Within r2SCAN with HSE06 band edges, the H interstitial (H<sub>i</sub>) in monoclinic Ca<sub>2</sub>Ge<sub>3</sub>O<sub>8</sub> (C2/m) (in the growth that favours it most) (remark: further charges may be stable) is found to have a defect formation enthalpy with the Fermi energy at midgap of 0.42 eV.
tetragonal BaCaIr<sub>2</sub>N<sub>2</sub> (P-4m2) was studied in r2SCAN meta-GGA, where its formation enthalpy equals -0.72 eV/atom.
RbLiUSe3 (Cmcm) was studied in r2SCAN+rVV10, where its average net Bader charge per Rb atom equals 0.82 e, its average net Bader charge per Li atom equals 0.87 e, its average net Bader charge per U atom equals 1.99 e and its average net Bader charge per Se atom equals -1.22 e.
monoclinic Cl<sub>3</sub>Ti (C2/m) was studied in HSE06 hybrid DFT, where its calculated E<sub>g</sub> equals 2.59 eV.